- KNa2Sb [Fm-3m]: r²SCAN+rVV10 mass per unit volume 3.05 g/cc, formation energy with respect to competing phases -18 meV/atom, cohesive energy per atom 2.08 eV atom⁻¹